DFT results

Formula	Space group	Functional	Result
YScPtAu	F-43m	r2SCAN	avg. Bader charge (Y) 1.76 e; avg. Bader charge (Sc) 1.65 e; avg. Bader charge (Pt) -1.89 e; avg. Bader charge (Au) -1.52 e
orthorhombic YB (yttrium boride)	No. 62	r2SCAN	avg. Bader charge (Y) 1.30 e; avg. Bader charge (B) -1.30 e
hexagonal V4ZnSnC2 (vanadium zinc tin carbide)	No. 187	r2SCAN	avg. Bader charge (V) 1.22 e; avg. Bader charge (Zn) -0.57 e; avg. Bader charge (Sn) -0.61 e; avg. Bader charge (C) -1.84 e
cubic Ca-Ni-In compound Ca12Ni6In	No. 204	r2SCAN	avg. Bader charge (Ca) 1.18 e; avg. Bader charge (Ni) -1.78 e; avg. Bader charge (In) -2.68 e
ErNi10Si2	P4/nmm	r2SCAN	avg. Bader charge (Er) 1.67 e; avg. Bader charge (Ni) -0.24 e; avg. Bader charge (Si) 0.38 e
orthorhombic NbRuB3 (niobium ruthenium boride)	No. 63	r2SCAN	avg. Bader charge (Nb) 1.49 e; avg. Bader charge (Ru) 0.06 e; avg. Bader charge (B) -0.51 e
monoclinic ZnAl4O7 (zinc aluminum oxide)	No. 15	r2SCAN	avg. Bader charge (Zn) 1.37 e; avg. Bader charge (Al) 2.57 e; avg. Bader charge (O) -1.67 e
monoclinic C10H14O2	No. 14	r2SCAN+rVV10	avg. Bader charge (C) 0.18 e; avg. Bader charge (H) 0.04 e; avg. Bader charge (O) -1.17 e
Co3Ni12Ir	P4/mmm	r2SCAN	avg. Bader charge (Co) 0.23 e; avg. Bader charge (Ni) -0.01 e; avg. Bader charge (Ir) -0.55 e
orthorhombic Hf-Rh-Au compound HfRhAu2	No. 63	r2SCAN	avg. Bader charge (Hf) 1.89 e; avg. Bader charge (Rh) -0.58 e; avg. Bader charge (Au) -0.66 e
orthorhombic La3NSe3	No. 62	r2SCAN+rVV10	avg. Bader charge (La) 1.85 e; avg. Bader charge (N) -1.68 e; avg. Bader charge (Se) -1.29 e
MgHg2Te3	Cc	r2SCAN+rVV10	avg. Bader charge (Mg) 1.60 e; avg. Bader charge (Hg) 0.19 e; avg. Bader charge (Te) -0.66 e
NbCrPd14	P4/mmm	r2SCAN	avg. Bader charge (Nb) 1.58 e; avg. Bader charge (Cr) 1.05 e; avg. Bader charge (Pd) -0.19 e
monoclinic iron tetrafluoride	No. 14	r2SCAN+U+rVV10	avg. Bader charge (Fe) 2.25 e; avg. Bader charge (F) -0.56 e
tetragonal Ca2Au3Zn4Ge (calcium gold zinc germanide)	No. 115	r2SCAN	avg. Bader charge (Ca) 1.46 e; avg. Bader charge (Au) -1.13 e; avg. Bader charge (Zn) 0.21 e; avg. Bader charge (Ge) -0.37 e
tetragonal CoZrSbO6	No. 102	r2SCAN+U	avg. Bader charge (Co) 1.81 e; avg. Bader charge (Zr) 2.73 e; avg. Bader charge (Sb) 3.09 e; avg. Bader charge (O) -1.27 e